With r2SCAN+rVV10, we obtain for InTeS2 in R-3m a bulk modulus of 65 GPa.
With DFT-r2SCAN, we obtain for MgSc2La6 in C2/m a states at the Fermi level of 1.27 per eV per atom.
With DFT-r2SCAN, we obtain for Ag2BaAs2 in I4/mmm a resistivity times mean free path along worst axis of 49.2 ×10⁻¹⁶ Ω m².
With DFT-r2SCAN, we obtain for Cu7PdNi4 in P-1 a mean Bader basin volume (Ni) of 11.3 Å³, a mean Bader basin volume (Pd) of 14.9 Å³ and a mean Bader basin volume (Cu) of 11.0 Å³.
Calculations on Mo2YN3 in P4/mmm with PET-MAD, harmonic, on a structure that the potential relaxed and DFT didn't yield a lowest optical phonon at Γ (negative if imaginary) by a learned potential of 61 cm⁻¹, a highest phonon at Γ without the LO shift by a learned potential of 568 cm⁻¹, a lowest phonon among the waves that double the cell (negative if imaginary) by a learned potential of -104 cm⁻¹, a most imaginary phonon (negative, or 0 if there is none) by a learned potential of -104 cm⁻¹ and a top of the phonon spectrum by a learned potential of 758 cm⁻¹.
With HSE06 with spin–orbit coupling, we obtain for In4S3 in Pnnm a undoped Seebeck coefficient (600 K) of -245 μV/K and a undoped Seebeck coefficient (900 K) of -267 μV/K.
Calculations on VZrAgO5 in C2/c with DFT-r2SCAN yield an electrons per atom (filled shells, Ag 4d) of 9.9, a band centre from the valence band top (filled shells, Ag 4d) of -1.35 eV, an electrons per atom (filled shells, Zr 4d) of 1.7, a band centre from the valence band top (filled shells, Zr 4d) of -3.87 eV, an electrons per atom (filled shells, V 3d) of 2.9 and a band centre from the valence band top (filled shells, V 3d) of -4.36 eV.
With r2SCAN+rVV10 with dielectric-dependent hybrid r2SCAN band edges, we obtain for the cubic AlAs(111)A/cubic InP(111)B heterojunction, fit 3 (remark: not checked against measurements) a valence offset (film less substrate) of -0.26 eV and a conduction offset (film less substrate) of 0.45 eV.
Calculations on Cs2OsI2Cl4 in I4/mmm with r2SCAN+rVV10 yield a field gradient Vzz (Cs) of 3.50 ×10²¹ V/m², a quadrupole coupling size (Cs) of 0.290 MHz, a highest NQR line (Cs) of 0.058 MHz and a field gradient Vzz (I) of 58.1 ×10²¹ V/m².
Calculations on amorphous Ge–Sb–Te (23 at.% Ge, 23 at.% Sb and 54 at.% Te) with r2SCAN+rVV10 (remark: a learned potential made the glass) yield a mean Born charge (Ge) of 2.08 e, a mean Born charge (Sb) of 2.87 e and a mean Born charge (Te) of -2.05 e.
Calculations on α-VBiPbO5 (uniaxial strain ε = -0.5% along [001]) with DFT-HSE06 yield a theoretical smallest direct gap of 4.033 eV.
With r2SCAN+U, we obtain for Mg14CoAlO16 in Pmmm a shear modulus of 127 GPa, a Young's modulus of 304 GPa, a Poisson ratio of 0.20, a density of 3.82 g/cm³, a hydrostatic bulk modulus of 169 GPa and a universal anisotropy index of 0.12.